monoclinic MgHBr (C2/m) (temperature: 300) was studied in Boltzmann equation in PET-MAD, on a structure that the potential relaxed and DFT didn't, where its mean lattice thermal conductivity at 300 K by the Boltzmann equation in a learned potential equals 4.09 W/(m K), its lattice thermal conductivity in its best direction at 300 K by the Boltzmann equation in a learned potential equals 6.44 W/(m K), its lattice thermal conductivity in its worst direction at 300 K by the Boltzmann equation in a learned potential equals 0.80 W/(m K), its ratio of the best direction's lattice thermal conductivity to the worst's at 300 K by the Boltzmann equation in a learned potential equals 8.04, its mean lattice thermal conductivity with one isotope of each element at 300 K by the Boltzmann equation in a learned potential equals 4.12 W/(m K) and its mean width of the phonons, as a share of their frequency, at 300 K by the Boltzmann equation in a learned potential equals 3.90 %. monoclinic CuTaO3 (C2/m) (temperature: 300) was studied in Boltzmann equation in PET-MAD, on a structure that the potential relaxed and DFT didn't, where its mean lattice thermal conductivity at 300 K by the Boltzmann equation in a learned potential equals 2.62 W/(m K), its lattice thermal conductivity in its best direction at 300 K by the Boltzmann equation in a learned potential equals 4.17 W/(m K), its lattice thermal conductivity in its worst direction at 300 K by the Boltzmann equation in a learned potential equals 1.38 W/(m K), its ratio of the best direction's lattice thermal conductivity to the worst's at 300 K by the Boltzmann equation in a learned potential equals 3.02, its mean lattice thermal conductivity with one isotope of each element at 300 K by the Boltzmann equation in a learned potential equals 2.63 W/(m K) and its mean width of the phonons, as a share of their frequency, at 300 K by the Boltzmann equation in a learned potential equals 3.00 %. Within Boltzmann equation in PET-MAD, on a structure that the potential relaxed and DFT didn't, HfO2 (P42/mnm) (temperature: 300) is found to have a mean lattice thermal conductivity at 300 K by the Boltzmann equation in a learned potential of 25.05 W/(m K), a lattice thermal conductivity in its best direction at 300 K by the Boltzmann equation in a learned potential of 31.20 W/(m K), a lattice thermal conductivity in its worst direction at 300 K by the Boltzmann equation in a learned potential of 21.98 W/(m K), a ratio of the best direction's lattice thermal conductivity to the worst's at 300 K by the Boltzmann equation in a learned potential of 1.42, a mean lattice thermal conductivity with one isotope of each element at 300 K by the Boltzmann equation in a learned potential of 25.20 W/(m K) and a mean width of the phonons, as a share of their frequency, at 300 K by the Boltzmann equation in a learned potential of 1.41 %. Experiment gives HfO2 (phase not stated) a thermal conductivity of 1.73 W/(m K) (ceramic). Within Boltzmann equation in PET-MAD, on a structure that the potential relaxed and DFT didn't, trigonal MgTiWFeCoAs3 (P3m1) (temperature: 300) is found to have a mean lattice thermal conductivity at 300 K by the Boltzmann equation in a learned potential of 7.37 W/(m K), a lattice thermal conductivity in its best direction at 300 K by the Boltzmann equation in a learned potential of 9.53 W/(m K), a lattice thermal conductivity in its worst direction at 300 K by the Boltzmann equation in a learned potential of 3.05 W/(m K), a ratio of the best direction's lattice thermal conductivity to the worst's at 300 K by the Boltzmann equation in a learned potential of 3.12, a mean lattice thermal conductivity with one isotope of each element at 300 K by the Boltzmann equation in a learned potential of 7.43 W/(m K) and a mean width of the phonons, as a share of their frequency, at 300 K by the Boltzmann equation in a learned potential of 0.88 %. orthorhombic Be2V2O7 (Pmn21) (temperature: 300) was studied in Boltzmann equation in PET-MAD, on a structure that the potential relaxed and DFT didn't, where its mean lattice thermal conductivity at 300 K by the Boltzmann equation in a learned potential equals 5.30 W/(m K), its lattice thermal conductivity in its best direction at 300 K by the Boltzmann equation in a learned potential equals 6.22 W/(m K), its lattice thermal conductivity in its worst direction at 300 K by the Boltzmann equation in a learned potential equals 3.99 W/(m K), its ratio of the best direction's lattice thermal conductivity to the worst's at 300 K by the Boltzmann equation in a learned potential equals 1.56, its mean lattice thermal conductivity with one isotope of each element at 300 K by the Boltzmann equation in a learned potential equals 5.30 W/(m K) and its mean width of the phonons, as a share of their frequency, at 300 K by the Boltzmann equation in a learned potential equals 1.59 %. chalcopyrite CuBS2 (temperature: 300) was studied in Boltzmann equation in PET-MAD, on a structure that the potential relaxed and DFT didn't, where its mean lattice thermal conductivity at 300 K by the Boltzmann equation in a learned potential equals 10.44 W/(m K), its lattice thermal conductivity in its best direction at 300 K by the Boltzmann equation in a learned potential equals 11.67 W/(m K), its lattice thermal conductivity in its worst direction at 300 K by the Boltzmann equation in a learned potential equals 9.82 W/(m K), its ratio of the best direction's lattice thermal conductivity to the worst's at 300 K by the Boltzmann equation in a learned potential equals 1.19, its mean lattice thermal conductivity with one isotope of each element at 300 K by the Boltzmann equation in a learned potential equals 10.59 W/(m K) and its mean width of the phonons, as a share of their frequency, at 300 K by the Boltzmann equation in a learned potential equals 1.61 %. monoclinic Te5S (C2) (temperature: 300) was studied in Boltzmann equation in PET-MAD, on a structure that the potential relaxed and DFT didn't, where its mean lattice thermal conductivity at 300 K by the Boltzmann equation in a learned potential equals 0.89 W/(m K), its lattice thermal conductivity in its best direction at 300 K by the Boltzmann equation in a learned potential equals 1.31 W/(m K), its lattice thermal conductivity in its worst direction at 300 K by the Boltzmann equation in a learned potential equals 0.53 W/(m K), its ratio of the best direction's lattice thermal conductivity to the worst's at 300 K by the Boltzmann equation in a learned potential equals 2.47, its mean lattice thermal conductivity with one isotope of each element at 300 K by the Boltzmann equation in a learned potential equals 0.89 W/(m K) and its mean width of the phonons, as a share of their frequency, at 300 K by the Boltzmann equation in a learned potential equals 3.04 %. Within Boltzmann equation in PET-OMat, on a structure that the potential relaxed and DFT didn't, VF2 (Pnma) (temperature: 300) is found to have a mean lattice thermal conductivity at 300 K by the Boltzmann equation in a learned potential of 11.52 W/(m K), a lattice thermal conductivity in its best direction at 300 K by the Boltzmann equation in a learned potential of 21.80 W/(m K), a lattice thermal conductivity in its worst direction at 300 K by the Boltzmann equation in a learned potential of 5.74 W/(m K), a ratio of the best direction's lattice thermal conductivity to the worst's at 300 K by the Boltzmann equation in a learned potential of 3.79, a mean lattice thermal conductivity with one isotope of each element at 300 K by the Boltzmann equation in a learned potential of 11.52 W/(m K) and a mean width of the phonons, as a share of their frequency, at 300 K by the Boltzmann equation in a learned potential of 1.20 %. Within Boltzmann equation in PET-MAD, on a structure that the potential relaxed and DFT didn't, CsBa4Sn2Sb3O16 (P4/mmm) (temperature: 300) is found to have a mean lattice thermal conductivity at 300 K by the Boltzmann equation in a learned potential of 3.07 W/(m K), a lattice thermal conductivity in its best direction at 300 K by the Boltzmann equation in a learned potential of 4.33 W/(m K), a lattice thermal conductivity in its worst direction at 300 K by the Boltzmann equation in a learned potential of 0.55 W/(m K), a ratio of the best direction's lattice thermal conductivity to the worst's at 300 K by the Boltzmann equation in a learned potential of 7.90, a mean lattice thermal conductivity with one isotope of each element at 300 K by the Boltzmann equation in a learned potential of 3.09 W/(m K) and a mean width of the phonons, as a share of their frequency, at 300 K by the Boltzmann equation in a learned potential of 3.02 %. ZnMoO2 (P42/mmc) (temperature: 300) was studied in Boltzmann equation in PET-OMat, on a structure that the potential relaxed and DFT didn't, where its mean lattice thermal conductivity at 300 K by the Boltzmann equation in a learned potential equals 24.50 W/(m K), its lattice thermal conductivity in its best direction at 300 K by the Boltzmann equation in a learned potential equals 27.48 W/(m K), its lattice thermal conductivity in its worst direction at 300 K by the Boltzmann equation in a learned potential equals 18.55 W/(m K), its ratio of the best direction's lattice thermal conductivity to the worst's at 300 K by the Boltzmann equation in a learned potential equals 1.48, its mean lattice thermal conductivity with one isotope of each element at 300 K by the Boltzmann equation in a learned potential equals 27.59 W/(m K) and its mean width of the phonons, as a share of their frequency, at 300 K by the Boltzmann equation in a learned potential equals 0.63 %.